First-principles data

Task: estimate the r²SCAN shifted to the HSE06 gap result for monoclinic Na2AgPtO4 in P2/m.
Answer: calculated offset of the absorption onset above the band gap 0.17 eV, E_onset (direct absorption, α = 10/μm) 1.97 eV and ideal solar conversion efficiency of a 0.5 micron thick PV cell without phonon-assisted absorption 22.9 %

Q: What does r²SCAN+rVV10 shifted to the HSE06 gap give for CuGaTeSe in Cc?
A: The calculated offset of the absorption onset above the band gap is 0.11 eV, the E_onset (direct absorption, α = 10/μm) is 2.32 eV, the direct-transition absorption coefficient α(589 nm) is 6.2 per μm and the ideal solar conversion efficiency of a 0.5 micron thick PV cell without phonon-assisted absorption is 30.0 %.

Q: What does r²SCAN shifted to the HSE06 gap give for Cu5ScS4 in Immm?
A: The calculated offset of the absorption onset above the band gap is 0.18 eV, the E_onset (direct absorption, α = 10/μm) is 2.42 eV, the direct-transition absorption coefficient α(589 nm) is 5.8 per μm and the ideal solar conversion efficiency of a 0.5 micron thick PV cell without phonon-assisted absorption is 28.3 %.

Task: estimate the r²SCAN+U shifted to the HSE06 gap result for Bi17W3O34 in P1.
Answer: calculated offset of the absorption onset above the band gap 1.13 eV, E_onset (direct absorption, α = 10/μm) 3.25 eV, direct-transition absorption coefficient α(589 nm) 0.72 per μm and ideal solar conversion efficiency of a 0.5 micron thick PV cell without phonon-assisted absorption 13.8 %

Task: estimate the r²SCAN+rVV10 shifted to the HSE06 gap result for triclinic Ga2Br2Cl in P-1.
Answer: calculated offset of the absorption onset above the band gap 0.25 eV, E_onset (direct absorption, α = 10/μm) 2.71 eV, direct-transition absorption coefficient α(589 nm) 0.00 per μm and ideal solar conversion efficiency of a 0.5 micron thick PV cell without phonon-assisted absorption 8.8 %

Q: What does r²SCAN+rVV10 shifted to the HSE06 gap give for C4H4N4O2 in Pccn?
A: The calculated offset of the absorption onset above the band gap is 0.19 eV, the E_onset (direct absorption, α = 10/μm) is 3.48 eV, the direct-transition absorption coefficient α(589 nm) is 0.00 per μm and the ideal solar conversion efficiency of a 0.5 micron thick PV cell without phonon-assisted absorption is 1.3 %.

Q: What does r²SCAN+U+rVV10 shifted to the HSE06 gap give for monoclinic BiCrO4 in P21/c?
A: The calculated offset of the absorption onset above the band gap is 0.11 eV, the E_onset (direct absorption, α = 10/μm) is 2.60 eV, the direct-transition absorption coefficient α(589 nm) is 0.18 per μm and the ideal solar conversion efficiency of a 0.5 micron thick PV cell without phonon-assisted absorption is 17.9 %.

Task: estimate the r²SCAN+U shifted to the HSE06 gap result for FeP2O7 in P21.
Answer: calculated offset of the absorption onset above the band gap 0.25 eV, E_onset (direct absorption, α = 10/μm) 0.92 eV, direct-transition absorption coefficient α(589 nm) 5.5 per μm and ideal solar conversion efficiency of a 0.5 micron thick PV cell without phonon-assisted absorption 14.9 %

Q: What does r²SCAN+rVV10 shifted to the HSE06 gap give for monoclinic Ca2LaAgSe4 in P2/m?
A: The calculated offset of the absorption onset above the band gap is 1.13 eV, the E_onset (direct absorption, α = 10/μm) is 3.35 eV, the direct-transition absorption coefficient α(589 nm) is 0.0055 per μm and the ideal solar conversion efficiency of a 0.5 micron thick PV cell without phonon-assisted absorption is 4.9 %.

Task: estimate the r²SCAN+rVV10 shifted to the HSE06 gap result for orthorhombic CsSmGeSe4 in P212121 (remark: 4f levels left out).
Answer: calculated offset of the absorption onset above the band gap 0.18 eV, E_onset (direct absorption, α = 10/μm) 3.18 eV, direct-transition absorption coefficient α(589 nm) 0.00 per μm and ideal solar conversion efficiency of a 0.5 micron thick PV cell without phonon-assisted absorption 7.7 %

Task: estimate the r²SCAN+rVV10 shifted to the HSE06 gap result for rhombohedral RbK2Au3As2 in R-3m.
Answer: calculated offset of the absorption onset above the band gap 0.02 eV, E_onset (direct absorption, α = 10/μm) 2.05 eV, direct-transition absorption coefficient α(589 nm) 12 per μm and ideal solar conversion efficiency of a 0.5 micron thick PV cell without phonon-assisted absorption 31.6 %

Q: What does r²SCAN+rVV10 shifted to the HSE06 gap give for GeBi2Po4 in R-3m?
A: The calculated offset of the absorption onset above the band gap is 0.30 eV, the E_onset (direct absorption, α = 10/μm) is 0.88 eV, the direct-transition absorption coefficient α(589 nm) is 150 per μm and the ideal solar conversion efficiency of a 0.5 micron thick PV cell without phonon-assisted absorption is 3.8 %.

Task: estimate the r²SCAN shifted to the HSE06 gap result for monoclinic ErScO2Te in P21/m (remark: 4f levels left out).
Answer: calculated offset of the absorption onset above the band gap 1.10 eV, E_onset (direct absorption, α = 10/μm) 3.82 eV, direct-transition absorption coefficient α(589 nm) 0.00 per μm and ideal solar conversion efficiency of a 0.5 micron thick PV cell without phonon-assisted absorption 2.0 %

Task: estimate the r²SCAN shifted to the HSE06 gap result for monoclinic Ce3Sb2N2 in C2/m.
Answer: calculated offset of the absorption onset above the band gap 0.31 eV, E_onset (direct absorption, α = 10/μm) 0.77 eV, direct-transition absorption coefficient α(589 nm) 56 per μm and ideal solar conversion efficiency of a 0.5 micron thick PV cell without phonon-assisted absorption 5.0 %

Task: estimate the r²SCAN shifted to the HSE06 gap result for orthorhombic Sr6Fe(CN2)2N3 in P21212.
Answer: calculated offset of the absorption onset above the band gap 0.02 eV, direct-transition absorption coefficient α(589 nm) 9.0 per μm and ideal solar conversion efficiency of a 0.5 micron thick PV cell without phonon-assisted absorption 28.5 %

Q: What does r²SCAN+rVV10 shifted to the HSE06 gap give for monoclinic Na2Pb2USe6 in C2/m?
A: The calculated offset of the absorption onset above the band gap is 0.45 eV, the E_onset (direct absorption, α = 10/μm) is 2.27 eV, the direct-transition absorption coefficient α(589 nm) is 1.2 per μm and the ideal solar conversion efficiency of a 0.5 micron thick PV cell without phonon-assisted absorption is 17.6 %.